When rhombohedral K$_2$PbNp$_3$S$_8$ [R3m, rhombohedral] is calculated with r2SCAN+rVV10, the E$_{hull}$ is 101 meV atom⁻¹, the E$_{coh}$ is 4.72 eV atom⁻¹, the ρ$_{calc}$ is 4.86 g/cc and the formation energy with SOC is -1.531 eV atom⁻¹.
When Ca3MgPa2N6 [C2/m] is calculated with r²SCAN, the E$_{hull}$ is 46 meV atom⁻¹, the E$_{coh}$ is 5.69 eV atom⁻¹, the ρ$_{calc}$ is 6.51 g/cc and the formation energy with SOC is -1.585 eV atom⁻¹.
We ran r2SCAN+rVV10 on triclinic C$_{14}$H$_{11}$NO$_3$S [P$\bar{1}$, triclinic] and found that its E$_{hull}$ is 218 meV atom⁻¹, its E$_{coh}$ is 5.19 eV atom⁻¹ and its ρ$_{calc}$ is 1.55 g/cc.
We ran r2SCAN+rVV10 on K3PuBr7 [Cm] and found that its E$_{hull}$ is 63 meV atom⁻¹, its E$_{coh}$ is 3.31 eV atom⁻¹, its ρ$_{calc}$ is 3.95 g/cc and its formation energy with SOC is -1.790 eV atom⁻¹.
When orthorhombic CdGa$_2$Cl$_4$ [Pbam, orthorhombic] is calculated with r2SCAN+rVV10, the E$_{hull}$ is 109 meV atom⁻¹, the E$_{coh}$ is 2.85 eV atom⁻¹ and the ρ$_{calc}$ is 3.50 g/cc.
We ran r2SCAN+rVV10 on orthorhombic La$_3$AlSe$_6$ [Cmc2$_1$, orthorhombic] and found that its E$_{hull}$ is 24 meV atom⁻¹, its E$_{coh}$ is 5.28 eV atom⁻¹ and its ρ$_{calc}$ is 5.22 g/cc.
When Cs3K3CaI8 [R-3m] is calculated with r2SCAN+rVV10, the E$_{hull}$ is 38 meV atom⁻¹, the E$_{coh}$ is 3.00 eV atom⁻¹, the ρ$_{calc}$ is 3.41 g/cc and the formation energy with SOC is -1.724 eV atom⁻¹.
We ran r²SCAN on rhombohedral CeOsP$_2$ [R$\bar{3}$m, rhombohedral] and found that its E$_{hull}$ is 74 meV atom⁻¹, its E$_{coh}$ is 5.75 eV atom⁻¹, its ρ$_{calc}$ is 9.29 g/cc and its formation energy with SOC is -1.032 eV atom⁻¹.
We ran r²SCAN on monoclinic NiRuS$_4$ [P2$_1$/c, monoclinic] and found that its E$_{hull}$ is 14 meV atom⁻¹, its E$_{coh}$ is 4.35 eV atom⁻¹ and its ρ$_{calc}$ is 5.27 g/cc.
We ran r2SCAN+rVV10 on monoclinic KI$_2$ [C2/m, monoclinic] and found that its E$_{hull}$ is 27 meV atom⁻¹, its E$_{coh}$ is 2.39 eV atom⁻¹, its ρ$_{calc}$ is 3.54 g/cc and its formation energy with SOC is -1.103 eV atom⁻¹.
We ran r²SCAN on monoclinic TlVPS$_5$ [C2/m, monoclinic] and found that its E$_{hull}$ is 0.0 meV atom⁻¹, its E$_{coh}$ is 3.79 eV atom⁻¹, its ρ$_{calc}$ is 3.77 g/cc and its formation energy with SOC is -0.652 eV atom⁻¹.
When K2Pb(SeO3)2 [R-3m] is calculated with r²SCAN, the E$_{hull}$ is 19 meV atom⁻¹, the E$_{coh}$ is 3.78 eV atom⁻¹, the ρ$_{calc}$ is 4.53 g/cc and the formation energy with SOC is -1.333 eV atom⁻¹.
When Hg2GeSe4 [I-4] is calculated with r2SCAN+rVV10, the E$_{hull}$ is 0.0 meV atom⁻¹, the E$_{coh}$ is 2.62 eV atom⁻¹, the ρ$_{calc}$ is 7.10 g/cc and the formation energy with SOC is -0.295 eV atom⁻¹. In the lab, it shows a density of 7.231 g/cm³ (low-temperature tetragonal, calculated from lattice parameters, X-ray).
When orthorhombic potassium tetrahydridozincate (K$_2$ZnH$_4$) [Pnma, orthorhombic] is calculated with r²SCAN, the E$_{hull}$ is 0.0 meV atom⁻¹, the E$_{coh}$ is 2.11 eV atom⁻¹ and the ρ$_{calc}$ is 2.16 g/cc.
When monoclinic YCrCl$_6$ [C2, monoclinic] is calculated with r2SCAN+U+rVV10, the E$_{hull}$ is 33 meV atom⁻¹ and the ρ$_{calc}$ is 2.84 g/cc.
We ran r²SCAN on CaAgP [F-43m] and found that its E$_{hull}$ is 98 meV atom⁻¹, its E$_{coh}$ is 3.56 eV atom⁻¹ and its ρ$_{calc}$ is 4.43 g/cc.